Calculated properties

We ran r²SCAN on a neutral boron vacancy (V<sub>B</sub>) in Ca<sub>3</sub>Si<sub>9</sub>B<sub>36</sub>C [R3m, No. 160] (Wyck. 9b, frac. coords. 0.24 0.76 0.44, B-rich environment) and found that its ΔE<sub>f</sub> without atomic relaxation is 3.84 eV.

When a neutral phosphorus vacancy (V<sub>P</sub>) in sarcopside-type trinickel bis(orthophosphate) (μ_P at the P-rich limit) is calculated with r2SCAN+U, the ΔE<sub>f</sub> without atomic relaxation is 15.44 eV and the change in net magnetic moment is 1 μB.

When a neutral zinc vacancy (V<sub>Zn</sub>) in LiZn(CO<sub>3</sub>)(OH) [Pmn2<sub>1</sub>, No. 31] (μ_Zn at the Zn-rich limit) is calculated with r²SCAN, the ΔE<sub>f</sub> without atomic relaxation is 7.26 eV.

We ran r²SCAN on a neutral Ta vacancy in YTa3N6 [P21/m] (site 2e at 0.48 0.25 0.33, Ta-rich) and found that its ΔE<sub>f</sub> without atomic relaxation is 13.11 eV.

We ran r²SCAN on a neutral Pt vacancy in L12 FePt3 [Pm-3m] (Pt-rich) and found that its ΔE<sub>f</sub> without atomic relaxation is 1.76 eV.

When a neutral Cu vacancy in Cu2GeTe3 [Imm2] (Cu-rich) is calculated with r2SCAN+rVV10, the ΔE<sub>f</sub> without atomic relaxation is 0.40 eV and the change in net magnetic moment is 0.0 μB.

We ran r2SCAN+rVV10 on a neutral arsenic vacancy (V<sub>As</sub>) in Ca<sub>5</sub>As<sub>3</sub> [P6<sub>3</sub>/mcm, No. 193] (μ_As at the As-rich limit) and found that its ΔE<sub>f</sub> without atomic relaxation is 4.50 eV and its change in net magnetic moment is -1.1 μB.

We ran r²SCAN on a neutral nickel vacancy (V<sub>Ni</sub>) in Sc<sub>2</sub>Ni<sub>2</sub>Si<sub>3</sub> [Cmcm, No. 63] (μ_Ni at the Ni-rich limit) and found that its ΔE<sub>f</sub> without atomic relaxation is 2.19 eV and its change in net magnetic moment is 0.0 μB.

When a neutral oxygen vacancy (V<sub>O</sub>) in ZnMoO<sub>4</sub> (zinc molybdenum oxide) [P-1, No. 2] (Wyckoff 2i, x = 0.26, y = 0.87, z = 0.76, oxygen-rich growth) is calculated with r²SCAN, the ΔE<sub>f</sub> without atomic relaxation is 5.26 eV and the change in net magnetic moment is 0.0 μB.

When a neutral selenium vacancy (V<sub>Se</sub>) in Ag<sub>2</sub>Al<sub>2</sub>SeS<sub>3</sub> [C2, No. 5] (μ_Se at the Se-rich limit) is calculated with r²SCAN, the ΔE<sub>f</sub> without atomic relaxation is 4.40 eV and the change in net magnetic moment is 0.0 μB.

We ran r²SCAN on a neutral O vacancy in La3Ir3O11 [Pn-3] (site 8e at 0.14 0.14 0.14, O-rich) and found that its ΔE<sub>f</sub> without atomic relaxation is 4.53 eV.

We ran r2SCAN+rVV10 on a neutral yttrium vacancy (V<sub>Y</sub>) in BaY<sub>2</sub>S<sub>4</sub> [Pnma, No. 62] (4c position, (x, y, z) = (0.07, 0.25, 0.39), yttrium-rich environment) and found that its ΔE<sub>f</sub> without atomic relaxation is 11.03 eV.

We ran r2SCAN+rVV10 on a neutral Mo vacancy in WMoS4 [P-6m2] (Mo-rich) and found that its ΔE<sub>f</sub> without atomic relaxation is 7.58 eV and its change in net magnetic moment is 0.0 μB.

We ran r²SCAN on a neutral gallium vacancy (V<sub>Ga</sub>) in alpha-Fe<sub>6</sub>Ga<sub>5</sub> (Wyckoff 4i, x = 0.12, y = 0, z = 0.47, gallium-rich growth) and found that its ΔE<sub>f</sub> without atomic relaxation is 1.75 eV and its change in net magnetic moment is 0.9 μB.

When a neutral palladium vacancy (V<sub>Pd</sub>) in MgPd<sub>5</sub>P [P4/mmm, No. 123] (Wyckoff 4i, x = 0, y = 0.5, z = 0.3, palladium-rich growth) is calculated with r²SCAN, the ΔE<sub>f</sub> without atomic relaxation is 1.56 eV and the change in net magnetic moment is 0.0 μB.

We ran r²SCAN on a neutral tellurium vacancy (V<sub>Te</sub>) in Zr<sub>3</sub>Te [I-4, No. 82] (μ_Te at the Te-rich limit) and found that its ΔE<sub>f</sub> without atomic relaxation is 4.43 eV and its change in net magnetic moment is 0.0 μB.